With r2SCAN shifted to the HSE06 gap, we obtain for La₃OS₃ (No. 62) a calculated onset above band gap of 0.23 eV, an onset of direct absorption at 10 per μm of 0.45 eV, a direct absorption at 589 nm of 6.9 per μm and an efficiency of an ideal solar cell 0.5 μm thick by direct absorption of 1.1 %.